Calculated properties

Crystal  Space group  Functional  Bulk modulus B_0 [GPa]  observed
AlPb3  Pm-3m  DFT (PBEsol)  48  -
cubic Na4H3Cl  Pm-3m  DFT (PBE)  23  -
wurtzite CdS  -  DFT (PBE)  54  bulk modulus 59 GPa
tetragonal ordered GaP0.5Sb0.5  P-4m2  PET-OMAD-S (machine-learned potential)  61  -